{"compound": "SrZnPd2Ga", "space_group": "I-4m2, tetragonal", "method": "r2SCAN", "phonon-limited basal-plane resistivity at 300 K [μΩ·cm]": 12.03, "ρc (phonon-limited, 300 K) [μΩ·cm]": 26.92, "electron-phonon coupling constant λ": 0.400, "electronic mean free path ℓ at 300 K [nm]": 9.242}
{"compound": "BaLaAg2Sb2", "space_group": "P-3m1, trigonal", "method": "r2SCAN", "phonon-limited basal-plane resistivity at 300 K [μΩ·cm]": 85.56, "ρc (phonon-limited, 300 K) [μΩ·cm]": 941.7, "electron-phonon coupling constant λ": 0.524, "electronic mean free path ℓ at 300 K [nm]": 2.789}
{"compound": "Ti2ZrMoN4", "space_group": "P-6m2", "method": "r2SCAN", "remark": "doubtful", "phonon-limited basal-plane resistivity at 300 K [μΩ·cm]": 124.8, "ρc (phonon-limited, 300 K) [μΩ·cm]": 350.7, "electron-phonon coupling constant λ": 0.958, "electronic mean free path ℓ at 300 K [nm]": 1.257}
{"compound": "Ni4GaAl3", "space_group": "P4/mmm, tetragonal", "method": "r2SCAN", "phonon-limited basal-plane resistivity at 300 K [μΩ·cm]": 6.639, "ρc (phonon-limited, 300 K) [μΩ·cm]": 7.491, "electron-phonon coupling constant λ": 0.310, "electronic mean free path ℓ at 300 K [nm]": 14.83}
{"compound": "TaHfMoRh", "space_group": "P4mm", "method": "r2SCAN", "phonon-limited basal-plane resistivity at 300 K [μΩ·cm]": 15.17, "ρc (phonon-limited, 300 K) [μΩ·cm]": 30.65, "electron-phonon coupling constant λ": 0.223, "electronic mean free path ℓ at 300 K [nm]": 14.82}
{"compound": "Ca2Cu3Sb", "space_group": "R-3m", "system": "on the lattice of Ca2Pd3Sb", "method": "PBEsol", "phonon-limited basal-plane resistivity at 300 K [μΩ·cm]": 54.24, "ρc (phonon-limited, 300 K) [μΩ·cm]": 25.96, "electron-phonon coupling constant λ": 0.602, "electronic mean free path ℓ at 300 K [nm]": 4.079}